First-principles data

PtTe(0001) (R-3m)/Ga2O3(0001) (R-3c) stack by r2SCAN+rVV10 (remark: this method failed a lab check: work of separation) → interfacial work of separation 0.509 J/m^2
La(0001) (P63/mmc)/Nb3S4(10-10) (P63/m) stack by r2SCAN+rVV10 → interfacial work of separation 2.46 J/m^2, minimum interfacial distance 2.76 angstrom, Φ(La) − Φ(Nb3S4) -0.277 eV
CaCl2(010) (Pnnm)/LaCuOS(101) (P4/nmm) stack, lattice match 2 by r2SCAN+rVV10 → interfacial work of separation 0.906 J/m^2, minimum interfacial distance 2.26 angstrom, interfacial dipole 0.615 eV
I4/mmm Cs2HgO2(001) on Fm-3m BaTe(100) by r2SCAN+rVV10 → interfacial work of separation 0.262 J/m^2, minimum interfacial distance 2.48 angstrom, interfacial dipole -1.56 eV